Calculated properties

formula, space group, system, theory, result
hexagonal BiSnRb, "P63mc, hexagonal", non-spin-polarized, r2SCAN meta-GGA, formation energy -0.35 eV/atom
orthorhombic Zn3PdZr2, "Fmmm, orthorhombic", -, r2SCAN meta-GGA, main component Vzz of the EFG tensor at Pd 9.92 ×10²¹ V/m²; Pd-site field-gradient asymmetry parameter 0.08; magnitude of CQ(Pd) 158 MHz; highest nuclear quadrupole resonance frequency of palladium 47.4 MHz
Sr2ScGaO5, Ima2, holes, HSE06+SOC, largest ratio of power factor to scattering time at 300 K 14 ×10¹⁰ W/(m K² s); largest ratio of power factor to scattering time at 600 K 30 ×10¹⁰ W/(m K² s); largest ratio of power factor to scattering time at 900 K 41 ×10¹⁰ W/(m K² s)
LaZn2Ga, P63/mmc, -, r2SCAN meta-GGA, lightness in the CIE L*a*b* color space 81; a* coordinate in CIELAB color space 2; color parameter b* 1; chroma C* 2